Computed values

* Li2V2SeS5 (space group P1, No. 1): PBEsol (remark: doubtful: it relaxed to a cell whose proportions differ from the given one's by over 8%) unit cell volume 215.0 Å³, number of formula units Z 1
* La2InO2 (space group I4/mmm, No. 139): HSEsol unit-cell volume 239.0 Å³, number of atoms in the cell 10, volume per atom 23.90 Å³
* InGaMgO4 (space group R3m): revTPSS unit-cell volume (hexagonal axes, 21 atoms) 248.8 Å³, volume per atom 11.85 Å³
* KFeF3 (space group R-3m, No. 166): r2SCAN cell volume V (hexagonal axes, 15 atoms) 207.2 Å³
* MgPd14Sn (space group P4/mmm, No. 123): r2SCAN conventional cell volume (Z = 1) 243.7 Å³, volume per atom 15.23 Å³
* Fe6Ga2C (space group P4/mmm, No. 123): r2SCAN cell volume V (Z = 1) 104.7 Å³
* YMn2Co (space group Cmcm, No. 63): r2SCAN cell volume V (Z = 4) 278.9 Å³
* NaMnSb (space group P4/nmm, No. 129): HSE06 cell volume (6 atoms) 153.4 Å³
* LiNbO3-type MgSnO3: PBEsol unit cell volume (hexagonal axes) 335.9 Å³, number of atoms in the cell 30, volume per atom 11.20 Å³
* RbPrO2 (space group Cmcm): r2SCAN cell volume V (Z = 8) 643.8 Å³
* PdS2 (space group Pbca, No. 61): PET-OMAD-S (machine-learned potential) unit-cell volume 223.4 Å³, number of formula units Z 4
* LiSrNi2N2 (space group Amm2, No. 38): r2SCAN+rVV10 conventional cell volume 178.7 Å³, number of formula units Z 2, volume per atom 14.89 Å³
* Eu2Pt2Sn (space group P4/mbm, No. 127): PBE+U conventional cell volume 248.7 Å³, number of atoms in the cell 10, volume per atom 24.87 Å³
* CsNaCdS2 (space group I-4m2, No. 119): BLYP volume of the conventional unit cell 310.6 Å³, number of atoms in the cell 10
* PbGa2Te4 (space group Cccm, No. 66): r2SCAN unit cell volume (28 atoms) 917.5 Å³
* LaAgZn2 (space group F-43m, No. 216): r2SCAN cell volume V (Z = 4) 337.3 Å³, volume per atom 21.08 Å³
* Ni2CrO2(BO3) (space group Pbam, No. 55): r2SCAN+U cell volume V 334.1 Å³, number of atoms in the cell 36, volume per atom 9.280 Å³
* Ga3AsSb2 (space group I-4m2, No. 119): PBEsol unit cell volume (12 atoms) 319.0 Å³
* CGe2 (space group I41/amd): r2SCAN cell volume V (12 atoms) 182.5 Å³
* Sr13Y6F43 (space group R3, No. 146): r2SCAN unit cell volume (hexagonal axes, 186 atoms) 2645 Å³, volume per atom 14.22 Å³
* Na2CaRhSi (space group P4/nmm, No. 129): r2SCAN unit cell volume (10 atoms) 272.2 Å³, volume per atom 27.22 Å³
* HgI (space group I4/mmm, No. 139): HSE06+D3 cell volume V 297.7 Å³, number of atoms in the cell 8, volume per atom 37.21 Å³
* Mg4HgS5 (space group R3m, No. 160): r2SCAN+rVV10 unit cell volume (hexagonal axes) 693.3 Å³, number of formula units Z 3
* HfZrO4 (space group Cmmm, No. 65): MACE-MPA-0 (machine-learned potential) cell volume V 156.5 Å³, number of atoms in the cell 12
* V2Al3 (space group P-1, No. 2): PET-OMat-S (machine-learned potential) volume of the conventional unit cell (5 atoms) 72.99 Å³
* ScGa2CrO6 (space group R3, No. 146): r2SCAN volume of the unit cell (hexagonal axes, Z = 3) 305.8 Å³
* 6H-B Ba3NiSb2O9: HSE06+D3 unit cell volume 403.8 Å³, number of formula units Z 2, volume per atom 13.46 Å³
* CeSeF (space group P6_3/mmc, No. 194): r2SCAN volume of the unit cell 122.2 Å³, number of formula units Z 2
* tetragonal rutile SnO2: HSE06+D3 unit cell volume (Z = 2) 70.86 Å³
* chalcopyrite-ordered Ga2AsSb: r2SCAN cell volume 410.2 Å³, number of formula units Z 4
* CaInN (space group P4/nmm, No. 129): PET-OMAD-S (machine-learned potential) cell volume 107.6 Å³, number of formula units Z 2
* Sm2Ti2O5S2 (space group I4/mmm, No. 139): optB86b-vdW cell volume V 335.7 Å³, number of formula units Z 2